{"compound": "monoclinic hafnium oxide", "system": "Si-Cu pair (Si_Hf–Cuᵢ)", "method": "PBE0", "Eb (energy cost of separating the pair) for Si_Hf⁺ + Cuᵢ²⁺ ⇌ (Si_Hf-Cuᵢ)³⁺ [eV]": 1.16, "Eb (energy cost of separating the pair) for Si_Hf⁰ + Cuᵢ²⁺ ⇌ (Si_Hf-Cuᵢ)²⁺ [eV]": 1.21, "Eb (energy cost of separating the pair) for Si_Hf⁰ + Cuᵢ⁺ ⇌ (Si_Hf-Cuᵢ)⁺ [eV]": 1.08, "Eb (energy cost of separating the pair) for Si_Hf⁻ + Cuᵢ⁺ ⇌ (Si_Hf-Cuᵢ)⁰ [eV]": 1.66}
{"compound": "beta-gallium oxide", "space_group": "C2/m, no. 12", "system": "C-Fe pair (CO–FeGa)", "method": "HSE06", "remark": "the host may rearrange around C_O–Fe_Ga(+6); C_O–Fe_Ga(+6) may not be converged; C_O(+5) may not be converged", "Eb (energy cost of separating the pair) for C_O⁵⁺ + Fe_Ga⁺ ⇌ (C_O-Fe_Ga)⁶⁺ [eV]": 2.22}
{"compound": "alpha-quartz SiO2", "space_group": "P3221", "system": "N on O's site next to N on O's site", "method": "HSE06", "Eb (energy cost of separating the pair) for N_O⁰ + N_O⁺ ⇌ (N_O-N_O)⁺ [eV]": 2.25, "Eb (energy cost of separating the pair) for N_O⁻ + N_O⁰ ⇌ (N_O-N_O)⁻ [eV]": 0.29, "Eb (energy cost of separating the pair) for N_O⁻ + N_O⁻ ⇌ (N_O-N_O)²⁻ [eV]": -0.84}